{"compound": "Li2BaI4", "space_group": "I-42d", "method": "r2SCAN+rVV10", "Vzz(Li) [×10²¹ V/m²]": -0.055, "Li-site field-gradient asymmetry parameter": 0.80, "magnitude of the Li quadrupole coupling constant [MHz]": 0.053, "highest NQR transition frequency for Li [MHz]": 0.029, "Vzz(Ba) [×10²¹ V/m²]": 5.63, "Ba-site field-gradient asymmetry parameter": 0.00}
{"compound": "Ba2Pt3ZnSi4", "space_group": "P-4m2", "method": "DFT-r2SCAN", "Vzz(Ba) [×10²¹ V/m²]": 4.04, "Ba-site field-gradient asymmetry parameter": 0.83, "magnitude of the Ba quadrupole coupling constant [MHz]": 23.0, "highest NQR transition frequency for Ba [MHz]": 12.8, "Vzz(Zn) [×10²¹ V/m²]": -1.53, "Zn-site field-gradient asymmetry parameter": 0.00}
{"compound": "ZnMnGe2O6", "space_group": "C2/c", "method": "r2SCAN+U", "Vzz(Zn) [×10²¹ V/m²]": -9.65, "Zn-site field-gradient asymmetry parameter": 0.30, "magnitude of the Zn quadrupole coupling constant [MHz]": 28.5, "highest NQR transition frequency for Zn [MHz]": 8.40, "Vzz(Mn) [×10²¹ V/m²]": -3.12, "Mn-site field-gradient asymmetry parameter": 0.50}
{"compound": "Mg4Zn2In5", "space_group": "P2/m", "method": "DFT-r2SCAN", "Vzz(Zn) [×10²¹ V/m²]": 3.81, "Zn-site field-gradient asymmetry parameter": 0.77, "magnitude of the Zn quadrupole coupling constant [MHz]": 11.2, "highest NQR transition frequency for Zn [MHz]": 3.08}